Calculated properties

At the r2SCAN meta-GGA level, NbNi5 (space group #65) shows a shear modulus μ of 93.5 GPa, a modulus of elasticity of 246 GPa, a Poisson ratio of 0.32, a ρ of 9.29 g/cm³, a B of 226 GPa and an elastic anisotropy (universal index) of 0.56. At the HSE06 hybrid DFT level, a substitutional aluminum impurity at the silicon site (Al_Si) in non-crystalline N18.18O45.45Si36.36 (mean over sites) (remark: this method missed its lab check in oxides; a learned potential made the glass; HSE06 spreads holes too much in silica) shows an Et − EV, vertical transition 0 → -1 of 2.25 eV and a vertical defect level below Ec, charge state 0 to -1 of 3.39 eV. According to r2SCAN meta-GGA, Ba2PbCeO6 (space group R-3) has an effective mass of holes in the a–b plane of 1.5 m₀ and a mh* along c of 1.2 m₀. At the r2SCAN meta-GGA level, Ba2NF (space group #164) shows a closest Ba–N contact distance of 2.72 Å and a closest Ba–F contact distance of 2.92 Å. At the r2SCAN meta-GGA level, Ag2UO2F4 (space group #12) shows a hull distance of 15 meV per atom, an energy of cohesion of 4.70 eV atom⁻¹, a ρ of 7.35 g/cm³ and a ΔEf with SOC of -2.443 eV atom⁻¹. According to r2SCAN meta-GGA, SrCrO4 (space group P21/c) has an average on-site harmonic force constant for strontium of 91 N/m, an average on-site harmonic force constant for chromium of 1021 N/m and an average on-site harmonic force constant for oxygen of 268 N/m. At the r2SCAN meta-GGA level, CaCuMg6O8 (space group #123) shows a net spin moment of 0.00 μB/atom. At the TM level, Ir2CdGa (space group #225) shows a V/N of 15.0 Å3/atom. At the r2SCAN+rVV10 with HSE06 band edges level, monoclinic SrGeO3(10-1) on rhombohedral YOF(0001) shows a valence band lineup (SrGeO3 measured from YOF) of -0.60 eV and a conduction band lineup (SrGeO3 measured from YOF) of -1.99 eV. According to HSE06 with spin–orbit coupling, the In0.5Ga0.5As0.8125P0.1875/In0.4375Al0.0625Ga0.5As heterojunction on InP(001) has a conduction band lineup (In0.4375Al0.0625Ga0.5As measured from In0.5Ga0.5As0.8125P0.1875) of -0.012 eV, a valence band lineup (In0.5Ga0.5As0.8125P0.1875 measured from In0.4375Al0.0625Ga0.5As) of -0.025 eV, a calculated bandgap of In0.5Ga0.5As0.8125P0.1875 of 0.789 eV and a calculated bandgap of In0.4375Al0.0625Ga0.5As of 0.751 eV. According to r2SCAN meta-GGA, Sc3Co2Ru (space group #123) has a ħω_p of 3.54 eV, an RMS Fermi velocity of 4.33 ×10⁵ m/s, a λ × ρ0 of 18.7 ×10⁻¹⁶ Ω m², a ħω_p,min of 2.60 eV, a largest principal value of ωp of 3.93 eV and a resistivity–mean free path product along the best axis of 15.7 ×10⁻¹⁶ Ω m². At the DFT (PBEsol) level, ThPdSiO (space group #129) shows an E_f of -1.96 eV atom⁻¹. According to vdW-DF-cx, Cu2ZnSnS4 (space group I-4) (-4.5% uniaxial strain along [001]) has a strain energy per atom of 5.683 meV per atom and a uniaxial stress (tension positive) of -1.884 GPa. According to PET-OMAD-S (machine-learned potential), TiPt3Cu2 (space group #65) has an arithmetic mean of the Voigt and Reuss shear moduli of 86.85 GPa, an aggregate Young's modulus Y (VRH) of 228.6 GPa, a νH of 0.316, a polycrystalline longitudinal sound velocity of 4.591 km s⁻¹, a polycrystalline shear wave velocity of 2.381 km s⁻¹ and a Debye temperature derived from elastic moduli of 331.3 K. At the r2SCAN meta-GGA level, La3Pd4Ga7 (space group C2/m) shows a ratio of absorption cross-section to particle volume for a small sphere suspended in water at wavelengths of 400 to 700 nm of 18 μm²/μm³ and a ratio of absorption cross-section to particle volume for a small sphere suspended in water at wavelengths of 700 to 1350 nm of 3.9 μm²/μm³. At the r2SCAN meta-GGA level, the (011) surface of Ba2Ru7O18 (space group #2) (outermost layer O (out of 3 O), subsurface O, Ru, 2 O (out of 3 O) and Ru) shows a work function φ of 5.25 eV. According to r2SCAN meta-GGA, Tl2CuCrS4 (space group #70) has a DOS at the Fermi level (SOC included) of 0.27 per eV per atom. At the r2SCAN+rVV10 level, K2PaUSe4 (space group P2/m) shows a max. atomic-sphere spin moment ms of 2.65 Bohr magnetons. At the HSE06 hybrid DFT level, WTiSi3C5 (space group P3m1) (remark: doubtful: the cell's symmetry or starting geometry may have kept it from a lower structure) shows a N(E) within ~0.2 eV of EF of 0.241 states/eV per atom. At the r2SCAN meta-GGA level, Ba3CaRh2O9 (space group #15) shows a log-log slope of magnetic moment versus volume of 0.03 and a B of 102 GPa. According to r2SCAN meta-GGA, La6Pd13Zn4 (space group Im-3m) has a ρ(300 K) of 43.0 μΩ-cm. According to r2SCAN meta-GGA, the (110) surface of MgLaSi2 (space group #141) (7.6 Å film) (remark: doubtful) has a N(E) within ~0.2 eV of EF of 0.336 states/eV per atom. According to r2SCAN+rVV10, Ca2PtAl (space group R3m) has an interband ε2 at 3 eV of 2.7 and an interband ε2 at 5 eV of 4.2. According to r2SCAN+rVV10, Ti(0001) on AlF3(10−10) (rhombohedral trifluoride structure) (remark: the interface didn't stay intact; this method failed a lab check: a work of adhesion's change between two substrates) has an interfacial work of separation of 1.69 J/m², an effective work of adhesion min(W_sep, 2γ_metal) of 1.69 J/m² and a wetting angle of 107 degrees.